GaAlP$_2$ (gallium aluminum phosphide) (#115)
functional: GFN1-xTB (tight binding)
cell volume V: 87.63 Å³
number of formula units Z: 1

intermetallic Mn$_3$PtNi$_4$ (#139)
functional: GGA-PBEsol
cell volume V (Z = 2): 180.7 Å³